Computed values

In₄SbP₃ in No. 221, in the unit cell of In₄SbAs₃; LAK; density of states within about 0.2 eV of the Fermi level: 0.625 states/eV per atom
La6PtAg5 in Cmmm, (010) surface, ending in Ag over Ag and 2 La; r2SCAN meta-GGA; surface energy: 0.8 J/m2